DFT results

Compound  Symmetry  Case  Theory  Lattice contribution to the thermal conductivity parallel to a [W/(m·K)]  Phonon thermal conductivity along b [W/(m·K)]  c-axis lattice thermal conductivity [W/(m·K)]
In2SnSe  I-42d  T = 600 K  r²SCAN+rVV10  1.8  1.8  1.6